DFT results

compound	space group	method	cell volume per atom [Å³/atom]
Th(PO4)F	#14	DFT-r2SCAN	13.2